Calculated properties

## HfZrTiSeS5 in Cm
r²SCAN results
remark: doubtful: it includes the strain energy of another functional's geometry
enthalpy of formation: -1.66 eV per atom

## Mg2Sc2Se5 in P-3m1
r2SCAN+rVV10 results
enthalpy of formation: -1.60 eV per atom

## PbNpO2(TeO3)2 in C2/m
r2SCAN+rVV10 results
enthalpy of formation: -1.81 eV per atom

## YNi2GeSb in I4mm
r²SCAN results
enthalpy of formation: -0.66 eV per atom